Computed values

2H-MoS₂ was studied in r²SCAN+D4, where its magnetic moment per formula unit equals 0.00 μB.